Simulation summary

formula  space group  method  result
β′-NbRu  -  r2SCAN  root-mean-square Fermi velocity 4.78 10⁵ m/s
AlB2-type magnesium diboride  P6/mmm  r2SCAN  root-mean-square Fermi velocity 9.22 10⁵ m/s; plasma frequency along a 7.30 eV; plasma frequency along b 7.30 eV; plasma frequency along c 6.77 eV